First-principles data

orthorhombic ZnMgSe₂ in Pmm2, no. 25 | PET-MAD-S 1.6 (machine-learned potential) | total-energy difference E − E(ordered I4̄2d) 4.017 meV/atom
tetragonal Al₂PAs in P4̄m2, no. 115 | RPA@r2SCAN | total-energy difference E − E(ordered I4̄2d) 3.933 meV/atom